Calculated properties

[r2SCAN] SnGa6Ag8 (R-3, no. 148): states at Fermi level with spin-orbit coupling = 0.34 per eV per atom
[r2SCAN] RhNbTaTi (P4mm, no. 99): states at Fermi level with spin-orbit coupling = 0.61 per eV per atom, cohesive energy with spin-orbit coupling = 6.32 eV/atom
[r2SCAN] In2Ir2CoFeTi2 (P-4m2, no. 115): states at Fermi level with spin-orbit coupling = 0.46 per eV per atom
[r2SCAN] Rh3In2Sn2 (R-3m): states at Fermi level with spin-orbit coupling = 0.25 per eV per atom